Computed values

LDA run on InAlAsSb [Pmm2, no. 25] finished: cell volume V = 110.1 Å³, number of formula units Z = 1
PBEsol run on CaHfZrN3 [P3m1] finished: cell volume (Z = 1) = 74.34 Å³
r2SCAN+rVV10 run on CsKEu2Sb2 (cesium potassium europium antimonide) [P4mm, no. 99] finished: unit cell volume = 259.4 Å³, number of atoms in the cell = 6, volume per atom = 43.24 Å³
PET-OMat-S (machine-learned potential) run on Na3CrO4 (sodium chromium oxide) [I-42m, no. 121] finished: unit-cell volume = 244.2 Å³, number of formula units Z = 2
PBEsol run on Hg4ZnS2Se3 [Imm2] finished: unit-cell volume = 518.6 Å³, number of atoms in the cell = 20
r2SCANh run on NaSn2As3 (sodium tin arsenide) [Cmc21, no. 36] finished: cell volume (24 atoms) = 712.1 Å³, volume per atom = 29.67 Å³
HSEsol run on intermetallic MgPd2Zn3 [P6/mmm, no. 191] finished: unit cell volume = 94.93 Å³, number of formula units Z = 1, volume per atom = 15.82 Å³
r2SCAN+D4 run on LiBeN (lithium beryllium nitride) [P21/c, no. 14] finished: cell volume V (Z = 4) = 99.68 Å³
PBEsol run on MgV2O6 (magnesium vanadium oxide) [C2/m, no. 12] finished: unit cell volume (Z = 2) = 237.2 Å³
r2SCAN+rVV10 run on Sc4Bi3Te [P63/mmc] finished: volume of the conventional unit cell = 422.9 Å³, number of formula units Z = 2
r2SCAN+U+rVV10 run on BaMnCl6 [C2/c] finished: volume of the conventional unit cell (32 atoms) = 843.2 Å³, volume per atom = 26.35 Å³
PET-OMAD-S (machine-learned potential) run on Ru4AlGe3 [Im-3m] finished: volume of the conventional unit cell = 212.6 Å³, number of formula units Z = 2
r²SCAN run on In2Ti5N4 [R-3m] finished: unit cell volume (hexagonal axes, Z = 3) = 409.9 Å³, volume per atom = 12.42 Å³
PBEsol run on Sc2VC2 (scandium vanadium carbide) [C2/c, no. 15] finished: unit-cell volume (20 atoms) = 264.6 Å³
PBEsol run on AgAsS [Pnma] finished: volume of the unit cell = 272.4 Å³, number of atoms in the cell = 12, volume per atom = 22.70 Å³
revTPSS run on TiRhCuSn [F-43m] finished: unit-cell volume = 241.3 Å³, number of formula units Z = 4, volume per atom = 15.08 Å³